Task: estimate the HSE06+D3(BJ) result for a calcium substitutional on copper (CaCu) in CuSiO3 (space group Pmma) (1 out of 8) (remark: not the ground state).
Answer: substitution energy E_sub -4.8 eV

Task: estimate the rev-vdW-DF2 result for an iodine substitutional on bromine (IBr) (site 1 of 3) in C6NH6Br3 (space group P2_1/m) (1 out of 6).
Answer: substitution energy E_sub 0.3 eV

Task: estimate the optB88-vdW result for a silver substitutional on indium (AgIn) in WZ InAs (1 out of 18) (remark: doubtful: it includes the strain energy of another functional's geometry).
Answer: substitution energy E_sub 1.8 eV

Task: estimate the DFT (LDA) result for Si substituting for Al (next to 2 As and 2 P) in Ga3Al4P2As5 (space group I-4m2) (1 in 8) (remark: doubtful: it includes the strain energy of another functional's geometry).
Answer: substitution energy E_sub 1.6 eV

Q: What does DFT-PBEsol give for a germanium substitutional on sulfur (GeS) in Cu3AsS4 (space group P-43m) (1 out of 16)?
A: The substitution energy E_sub is 1.2 eV.

Q: What does hybrid DFT (HSE06) give for a scandium substitutional on niobium (ScNb) in Hf2NbC3 (hafnium niobium carbide) (space group P-3m1) (1 out of 4)?
A: The substitution energy E_sub is -0.2 eV.

Task: estimate the r2SCAN+SOC result for a sulfur substitutional on selenium (SSe) in In3Se4 (indium selenide) (space group P-43m) (1 out of 16) (remark: doubtful: it includes the strain energy of another functional's geometry).
Answer: substitution energy E_sub -0.1 eV

Task: estimate the r2SCAN+SOC result for Cu substituting for Au (11-fold site) in Au2Zn3Sn2 (space group P63/mmc) (1 in 12) (remark: doubtful: it includes the strain energy of another functional's geometry).
Answer: substitution energy E_sub 0.5 eV

Task: estimate the DFT-PBEsol result for Sn substituting for Al (next to 2 As and 2 Sb) in GaAl3As3Sb (space group Amm2) (1 in 12).
Answer: substitution energy E_sub 1.2 eV

Q: What does MS1 give for an arsenic substitutional on molybdenum (AsMo) in 3R-MoS2 (1 out of 16) (remark: doubtful: it includes the strain energy of another functional's geometry)?
A: The substitution energy E_sub is 5.4 eV.

Q: What does DFT (r2SCAN) give for a hafnium substitutional on scandium (HfSc) (5-fold site) in Sc2Zn2O5 (scandium zinc oxide) (space group R3m) (1 out of 8)?
A: The substitution energy E_sub is 1.7 eV.

Q: What does DFT-PBEsol give for an iridium substitutional on vanadium (Ir_{V}) in scheelite-type LuVO4 (space group I4_1/a) (1 out of 4)?
A: The substitution energy E_sub is 7.8 eV.

Q: What does DFT-PBEsol give for Mn substituting for Ni in Ru3NiAl4 (space group I4/mmm) (1 in 4)?
A: The substitution energy E_sub is 1.0 eV.

Task: estimate the DFT (r2SCAN) result for a mercury substitutional on gold (HgAu) in Pd3Au2In3 intermetallic (space group P6_3/mcm) (1 out of 8).
Answer: substitution energy E_sub 0.3 eV

Task: estimate the DFT-PBEsol result for a gallium substitutional on zinc (GaZn) in MgCdZnSe3 (magnesium cadmium zinc selenide) (space group Imm2) (1 out of 5).
Answer: substitution energy E_sub 1.1 eV

Task: estimate the r2SCAN+SOC result for a lithium substitutional on gold (LiAu) in CaY2Au2CuIn3 (space group Cm) (1 out of 6) (remark: doubtful: it includes the strain energy of another functional's geometry).
Answer: substitution energy E_sub 1.6 eV

Q: What does DFT (r2SCAN) give for a tellurium substitutional on phosphorus (TeP) in CaIrNiP2 (calcium iridium nickel phosphide) (space group I-4m2) (1 out of 10)?
A: The substitution energy E_sub is 1.1 eV.

Q: What does SevenNet-0 (machine-learned potential) give for a chlorine substitutional on oxygen (ClO) in NbO (niobium oxide) (space group Pm-3m) (1 out of 12)?
A: The substitution energy E_sub is 4.1 eV.

Task: estimate the hybrid DFT (HSE06) result for Fe substituting for W in 2H-WSe2 (space group P63/mmc) (1 in 8) (remark: doubtful: it includes the strain energy of another functional's geometry).
Answer: substitution energy E_sub 2.7 eV

Task: estimate the MACE-MPA-0 (machine-learned potential) result for a hafnium substitutional on titanium (HfTi) in L12 TiAl3 (1 out of 8).
Answer: substitution energy E_sub 0.1 eV

Q: What does MACE-MPA-0 (machine-learned potential) give for a silicon substitutional on oxygen (SiO) (3-fold site) in monoclinic ZrO2 (1 out of 16)?
A: The substitution energy E_sub is 8.6 eV.

Q: What does DFT-PBEsol give for a gallium substitutional on aluminum (GaAl) in ordered Hf0.5Ti1.5Al (space group P-3m1) (1 out of 12)?
A: The substitution energy E_sub is -0.3 eV.

Q: What does hybrid DFT (HSE06) give for a gallium substitutional on boron (GaB) in LiSrBO3 (space group P2_1/c) (1 out of 4)?
A: The substitution energy E_sub is 3.9 eV.

Task: estimate the PET-OMAD-S (machine-learned potential) result for a lanthanum substitutional on yttrium (LaY) (site 3 of 3) in Y5ScN6 (yttrium scandium nitride) (space group C2/m) (1 out of 15).
Answer: substitution energy E_sub 2.3 eV

Q: What does DFT-PBEsol give for a bismuth substitutional on indium (BiIn) (next to 2 Sb and 4 Se) in In2SbSe (space group P4/mmm) (1 out of 16) (remark: doubtful)?
A: The substitution energy E_sub is 0.3 eV.

Q: What does r2SCAN+SOC give for a scandium substitutional on tantalum (ScTa) (site 2 of 3) in ZrTaC2 (zirconium tantalum carbide) (space group P3m1) (1 out of 9) (remark: doubtful: it includes the strain energy of another functional's geometry)?
A: The substitution energy E_sub is -0.6 eV.

Task: estimate the r2SCAN+rVV10 result for a nickel substitutional on palladium (NiPd) (site 1 of 2) in Pd3Au12In intermetallic (space group P4/mmm) (1 out of 6) (remark: doubtful: it includes the strain energy of another functional's geometry).
Answer: substitution energy E_sub 0.9 eV

Task: estimate the PET-OMat-S (machine-learned potential) result for a nickel substitutional on platinum (NiPt) in PtPd6Ag intermetallic (space group P4/mmm) (1 out of 4).
Answer: substitution energy E_sub 0.2 eV

Q: What does DFT (r2SCAN) give for an oxygen substitutional on sulfur (OS) (site 2 of 3) in La3CuSiS7 (space group P6_3) (1 out of 14)?
A: The substitution energy E_sub is -0.9 eV.

Q: What does hybrid DFT (HSE06) give for Au substituting for Sn in BaSn3O4 (space group P-62c) (1 in 12) (remark: doubtful: it includes the strain energy of another functional's geometry)?
A: The substitution energy E_sub is 3.9 eV.

Task: estimate the hybrid DFT (HSE06) result for an iron substitutional on aluminum (FeAl) in chalcopyrite CuAlS2 (1 out of 8) (remark: doubtful: it includes the strain energy of another functional's geometry).
Answer: substitution energy E_sub 1.8 eV

Q: What does hybrid DFT (HSE06) give for Ni substituting for Si in CdI2-type SiS2 (space group P-3m1) (1 in 9) (remark: doubtful: it includes the strain energy of another functional's geometry)?
A: The substitution energy E_sub is 0.7 eV.